rock-salt yttrium antimonide (#225) by r²SCAN+D4 → rigidity modulus μ of the isotropic aggregate 41.1 GPa, Young's modulus (isotropic average) 102 GPa, isotropic Poisson ratio ν 0.240, elastic constant C11 158 GPa, elastic constant C12 19.0 GPa, elastic constant C13 19.0 GPa
triclinic CaBi2B4O10 (#2) by DFT-r2SCAN → average Bader volume per Ca atom 12.1 Å3, average Bader volume per Bi atom 18.8 Å3, average Bader volume per B atom 1.5 Å3, average Bader volume per O atom 14.6 Å3
monoclinic La2TiVS6 (#14) by DFT-r2SCAN → me*[010] 0.97 m_0, effective electron mass at 17° to the a direction 2.8 m_0, electron effective mass me* at 17° from the (001) normal 6.2 m_0
LaAuSb (P63/mmc), electrons by r²SCAN + spin-orbit coupling (remark: The undoped crystal's own electrons and holes change the coefficient by 10 μV/K or more up to 10²⁰ per cm³ at 300 K, up to 10²⁰ at 600 K and up to 10²⁰ at 900 K, and the second set's often at heavier doping and lower temperature too. Those values, of which some even have their sign reversed, hang on the overlap, and on giving electrons and holes the same relaxation time. r2SCAN can close a real gap) → thermopower at 600 K for a doping level of 1e+20 cm⁻³ -38 μV K⁻¹, thermopower at 600 K for a doping level of 1e+21 cm⁻³ -63 μV K⁻¹
rhombohedral Mg2ZrCo9 (#166) by DFT-r2SCAN → Zr quadrupolar coupling constant CQ (absolute value) 39.4 MHz, highest zero-field quadrupole resonance frequency of the Zr nuclei 11.8 MHz
orthorhombic NaAs3O4Br2 (#38) by mTASK → calculated Eg 1.96 eV
P4/nmm LiOH(001) on P4/nmm BiOCl(001) by r²SCAN+rVV10 → work of separation (WoS) 0.175 J m-2, shortest interatomic distance across the interface 2.48 angstrom, interfacial dipole shift -0.0531 eV
hexagonal NiCu (#194) by DFT-r2SCAN → zz component of the Ni electric-field-gradient tensor in its principal axis system -4.83 ×10²¹ V/m², asymmetry parameter η of the Ni EFG tensor 0.00, Ni quadrupolar coupling constant CQ (absolute value) 18.9 MHz, highest zero-field quadrupole resonance frequency of the Ni nuclei 9.45 MHz, zz component of the Cu electric-field-gradient tensor in its principal axis system -0.62 ×10²¹ V/m², asymmetry parameter η of the Cu EFG tensor 0.00
tetragonal AgTaW2Mo4 (#123) by PET-MAD-S 1.6 (machine-learned potential) → bulk modulus 208 GPa
Ca2MgPd2 (Immm) by DFT-r2SCAN → zz component of the Ca electric-field-gradient tensor in its principal axis system -1.84 ×10²¹ V/m², asymmetry parameter η of the Ca EFG tensor 0.95, Ca quadrupolar coupling constant CQ (absolute value) 1.82 MHz, highest zero-field quadrupole resonance frequency of the Ca nuclei 0.352 MHz, zz component of the Mg electric-field-gradient tensor in its principal axis system 2.27 ×10²¹ V/m², asymmetry parameter η of the Mg EFG tensor 0.81
orthorhombic HfZr3 (#59) by DFT-r2SCAN → zz component of the Hf electric-field-gradient tensor in its principal axis system 9.24 ×10²¹ V/m², asymmetry parameter η of the Hf EFG tensor 0.06, Hf quadrupolar coupling constant CQ (absolute value) 753 MHz, highest zero-field quadrupole resonance frequency of the Hf nuclei 161 MHz
tetragonal Pd9Ga2Sb (#123) by DFT-r2SCAN → imaginary part of the interband dielectric function at 0.5 eV 37, imaginary part of the interband dielectric function at 0.75 eV 41, imaginary part of the interband dielectric function at 1 eV 38, imaginary part of the interband dielectric function at 1.25 eV 42, imaginary part of the interband dielectric function at 1.5 eV 49, imaginary part of the interband dielectric function at 2 eV 30
monoclinic PaTiO4Cl (#12) by DFT-r2SCAN → electron band mass 3.60 m_0
orthorhombic Mg2NiRhGe2 (#72) by DFT-r2SCAN → average Bader volume per Mg atom 6.3 Å3, average Bader volume per Ni atom 14.2 Å3, average Bader volume per Rh atom 19.6 Å3, average Bader volume per Ge atom 25.5 Å3
monoclinic CsTlPuSe3 (#11) by DFT-HSE06 → calculated Eg 0.89 eV
chalcopyrite copper aluminum diselenide by DFT-r2SCAN → a-axis lattice thermal conductivity at 300 K (r2SCAN, phonon BTE) 5.46 W/(m K), lattice thermal conductivity along the b axis at 300 K (BTE, r2SCAN) 5.46 W/(m K), κL,c(300 K) from DFT (r2SCAN) + phonon BTE 6.00 W/(m K), Λ50 at 300 K (phonon BTE, r2SCAN) 134.2 nm, average lattice thermal conductivity κL at 300 K without isotope scattering (Boltzmann transport equation, r2SCAN) 5.68 W/(m K), relative weight of four-phonon processes in the scattering of heat-conducting phonons at 300 K (r2SCAN Boltzmann transport) 15.9 %
trigonal Sr3SSe2 (#164), at 1 GPa by DFT-PBEsol (remark: without LO-TO splitting) → highest Γ-point phonon frequency 237 cm⁻¹
trigonal Li2AgF3 (#164) by DFT-HSE06 → calculated Eg 3.90 eV
Y4NiZn (F-43m) by DFT-r2SCAN → Y 4d projected DOS at the Fermi level (states/eV per Y atom) 0.85, Ni 3d projected DOS at the Fermi level (states/eV per Ni atom) 0.29, Zn 3d projected DOS at the Fermi level (states/eV per Zn atom) 0.013
wurtzite GaP (P63mc) by DFT-r2SCAN → electron band mass 0.30 m_0 [expt.: GaP (F-43m): electron mass = 0.25 m_e (n-type, cyclotron mass, B along [100], pulsed-field cyclotron resonance)]
orthorhombic Cu2SiSeS2 (#44) by r²SCAN + spin-orbit coupling (remark: The undoped crystal's own electrons and holes change the coefficient by 10 μV/K or more up to 10¹⁹ per cm³ at 600 K and up to 10²⁰ at 900 K, and the second set's often at heavier doping and lower temperature too. Those values, of which some even have their sign reversed, hang on the gap, and on giving electrons and holes the same relaxation time. r2SCAN usually makes a gap too narrow. HSE06 gives these bands a gap of 1.26 eV) → S (undoped, 300 K) -370 μV K⁻¹, S (undoped, 600 K) -227 μV K⁻¹, S (undoped, 900 K) -187 μV K⁻¹
rhombohedral Sn2SeS3 (#166) by r²SCAN+rVV10 → cell volume per atom 24.2 Å^3/atom
rhombohedral La6MoO12 (#148), at 300 K by DFT-r2SCAN → median mean free path Λ of thermal energy carriers 42 nm, median group velocity vg of the heat carriers 2.7 km/s, median relaxation time τ of the heat carriers 12 ps
hexagonal Rb2NaBi (#194) by r²SCAN+rVV10 → energy above the hull (EAH) 0.0 meV per atom, E_coh per atom 1.84 eV atom⁻¹, mass density 3.94 g/cm3, spin-orbit-corrected formation energy per atom -0.499 eV atom⁻¹
rhombohedral Ni2IrPt2 (#166) by DFT-r2SCAN → Ni 3d orbital occupancy per atom 8.7, mean energy of the filled nickel 3d states measured from the Fermi level -2.13 eV, Ir 5d orbital occupancy per atom 7.9, mean energy of the filled iridium 5d states measured from the Fermi level -3.64 eV, Pt 5d orbital occupancy per atom 9.0, mean energy of the filled platinum 5d states measured from the Fermi level -3.65 eV
triclinic ScMo2O6 (#2) by r²SCAN+U+rVV10 → mass density 5.32 g/cm3, ΔE vs. competing phases 25 meV per atom
hexagonal KGe3TaO9 (#188) by DFT-r2SCAN → elastic stiffness C11 112 GPa, elastic stiffness C12 21.1 GPa, elastic stiffness C13 55.2 GPa, elastic stiffness C33 178 GPa, elastic stiffness C44 30.8 GPa
pseudowollastonite-type YSiO2N (#15), Mg_Y, site 4e at 0 0.01 0.25 by DFT-HSE06 (remark: further charges may be stable; By its imaginary polar vibration the perfect crystal would distort at 0 K, and these numbers are for the undistorted form) → acceptor ionization energy (−/0) 1.08 eV, acceptor level (−/0) below Ec 4.69 eV
monoclinic MgCo4O8 (#5) by r²SCAN+U → energy above the hull (EAH) 94 meV per atom, mass density 5.00 g/cm3
tetragonal Zr2CuIn (#123) by DFT-r2SCAN → Zr 4d orbital occupancy per atom 3.2, mean energy of the filled zirconium 4d states measured from the Fermi level -1.72 eV, Cu 3d orbital occupancy per atom 9.6, mean energy of the filled copper 3d states measured from the Fermi level -3.36 eV, In 5s orbital occupancy per atom 1.1, mean energy of the filled indium 5s states measured from the Fermi level -6.16 eV
hexagonal Ti4C2GeSn (#187) by BEEF-vdW → average DOS within approximately ±0.4 eV of the Fermi level 0.469 states/eV per atom
orthorhombic Sr3Zn4Si4 (#71) by DFT-r2SCAN → Zn 3d orbital occupancy per atom 10, mean energy of the filled zinc 3d states measured from the Fermi level -7.72 eV, Si 3p orbital occupancy per atom 4.0, mean energy of the filled silicon 3p states measured from the Fermi level -2.62 eV